First-principles data

compound	space group	theory	result
monoclinic Cu2Ba3Ge4	#12	r2SCAN meta-GGA	interband contribution to ε2 at 0.5 eV 25; interband contribution to ε2 at 0.75 eV 23; interband contribution to ε2 at 1 eV 14; interband contribution to ε2 at 1.25 eV 15; interband contribution to ε2 at 1.5 eV 14; interband contribution to ε2 at 2 eV 9.4
BaCu2(PO4)2	P-1	r²SCAN+U	modulus of the copper nuclear quadrupole coupling e²Qq/h 92.2 MHz; max. NQR freq. (Cu) 46.3 MHz; electric field gradient Vzz at P -2.70 ×10²¹ V/m²; asymmetry parameter η of the P EFG tensor 0.87